1. Nb3Sb2Te5 in No. 217, temperature: 600, bands: hse06, carriers: holes, doping: 19: AMSET without the carriers' screening of phonons (r²SCAN's bands fitted to HSE06's, with spin-orbit coupling) p-type Seebeck coefficient S (10¹⁹ cm⁻³, 600 K, AMSET) 508 uV/K, AMSET-calculated p-type power factor maximized over carrier concentration at 600 K 75.0 μW/(cm K²), (S²σ)_max for hole doping along the highest-PF axis (AMSET, T = 600 K) 75.0 μW/(cm K²), p-type power factor anisotropy at 600 K (AMSET, best-axis peak over worst-axis value at the same doping) 1.0, figure of merit zT at 600 K and optimal hole doping, using an assumed value of κl 2.18
2. AlAsGaP in No. 160, temperature: 600, bands: hse06, carriers: holes, doping: 19: AMSET without the carriers' screening of phonons (r²SCAN's bands fitted to HSE06's, with spin-orbit coupling) p-type Seebeck coefficient S (10¹⁹ cm⁻³, 600 K, AMSET) 332 uV/K, AMSET-calculated p-type power factor maximized over carrier concentration at 600 K 21.9 μW/(cm K²), (S²σ)_max for hole doping along the highest-PF axis (AMSET, T = 600 K) 26.8 μW/(cm K²), p-type power factor anisotropy at 600 K (AMSET, best-axis peak over worst-axis value at the same doping) 2.3, figure of merit zT at 600 K and optimal hole doping, using an assumed value of κl 0.62